First-principles data

r2SCAN predicts that SnV2O6 [C2/m] has a second-order elastic constant C11 of 240 GPa, a second-order elastic constant C12 of 150 GPa, a second-order elastic constant C13 of 121 GPa, a second-order elastic constant C22 of 415 GPa, a second-order elastic constant C23 of 106 GPa and a second-order elastic constant C33 of 286 GPa.

SOGGA predicts that Al₂LaLi₃ [P6/mmm, no. 191] (uniaxial [112̄0] strain of -0.5%) has an energy relative to the unstrained structure of -0.250 meV atom⁻¹ and a longitudinal stress in uniaxial tension (+) or compression (−) of 0.727 GPa.